First-principles data

r2SCAN + SOC gives ordered Sr<sub>1.25</sub>Ca<sub>0.75</sub>Si [#6] (remark: The undoped crystal's own electrons and holes change the coefficient by 10 μV/K or more up to 10¹⁸ per cm³ at 600 K and up to 10¹⁹ at 900 K, and the second set's often at heavier doping and lower temperature too. Those values, of which some even have their sign reversed, hang on the gap, and on giving electrons and holes the same relaxation time. r2SCAN usually makes a gap too narrow. HSE06 gives these bands a gap of 0.84 eV) a 600 K thermoelectric power (TEP) without doping of -343 uV/K and a 900 K thermoelectric power (TEP) without doping of -274 uV/K.